When sodalite-type Ca4Al6O13 is calculated with r²SCAN, the lowest optical-branch frequency at the BZ center (negative for an imaginary mode) is 67.08 cm-1.